Ti5ZnSb2(101) surface (space group I4/mcm), slab thickness = 4.6 Å
functional: DFT-r2SCAN
electronic density of states near the Fermi level (within about 0.2 eV): 1.185 states/eV per atom

TaNiCu(11-20) surface (space group P-6m2), slab thickness = 4.1 Å
functional: DFT-PBEsol
electronic density of states near the Fermi level (within about 0.2 eV): 1.044 states/eV per atom

Ti3Nb3Ir2 (space group R32)
functional: DFT (LDA)
electronic density of states near the Fermi level (within about 0.2 eV): 0.766 states/eV per atom

Au3AgZn4 (space group R-3m), at a pressure of 5 GPa
functional: PBEsol+D3(BJ)
electronic density of states near the Fermi level (within about 0.2 eV): 0.236 states/eV per atom

AlBiS2 (space group P2/c)
functional: DFT-r2SCAN
electronic density of states near the Fermi level (within about 0.2 eV): 0.108 states/eV per atom

TaNb3AsBi3 (space group Pmm2)
functional: r2SCAN+SOC
electronic density of states near the Fermi level (within about 0.2 eV): 0.259 states/eV per atom

Pt3ZnGa2 (space group P4/mmm)
functional: DFT-PBEsol
electronic density of states near the Fermi level (within about 0.2 eV): 0.300 states/eV per atom
Hill-averaged shear modulus G_H: 24.37 GPa
Young's modulus E in the Hill approximation: 70.18 GPa
C11: 213.8 GPa
C12: 211.2 GPa
C13: 138.5 GPa

NbVAu2 (space group P4/mmm), -1.5% biaxial strain in the (110) plane
functional: rSCAN
electronic density of states near the Fermi level (within about 0.2 eV): 1.014 states/eV per atom
mean Fermi velocity ⟨v_F⟩: 3.356 10⁵ m/s

InHgBi2P2 (space group Pm)
functional: HSE12
electronic density of states near the Fermi level (within about 0.2 eV): 0.312 states/eV per atom

Hf4PtPd (space group P4/mmm), under biaxial strain of +0.75% in the (001) plane
functional: DFT-PBEsol
electronic density of states near the Fermi level (within about 0.2 eV): 0.516 states/eV per atom
E(ε) − E(0): 1.132 meV atom⁻¹
mean biaxial stress (tension positive): 1.492 GPa

In2AsN (space group P4/mmm), at a pressure of 8 GPa
functional: DFT-PBEsol
electronic density of states near the Fermi level (within about 0.2 eV): 0.391 states/eV per atom
mean Fermi velocity ⟨v_F⟩: 5.699 10⁵ m/s

Co2RuNi2Al5 (space group P4mm)
functional: DFT (LDA)
electronic density of states near the Fermi level (within about 0.2 eV): 0.498 states/eV per atom
spin polarisation in the vicinity of the Fermi level: 1.87 %
max. atomic spin moment m_s: 0.117 μB

Mn2IrCo2PdGa2 (space group P-4m2)
functional: DFT-PBEsol
electronic density of states near the Fermi level (within about 0.2 eV): 0.365 states/eV per atom
spin polarisation in the vicinity of the Fermi level: 61.04 %
max. atomic spin moment m_s: 3.216 μB

Ga2AlBP3Sb (space group P3m1), under biaxial strain of +1.5% in the (0001) plane
functional: r2SCAN+D3(BJ)
electronic density of states near the Fermi level (within about 0.2 eV): 0.103 states/eV per atom

InB3P4 (space group R3m), at a pressure of 10 GPa
functional: DFT-PBEsol
electronic density of states near the Fermi level (within about 0.2 eV): 0.162 states/eV per atom

MgAl (space group P4/mmm)
functional: AM05
electronic density of states near the Fermi level (within about 0.2 eV): 0.405 states/eV per atom
mean Fermi velocity ⟨v_F⟩: 11.68 10⁵ m/s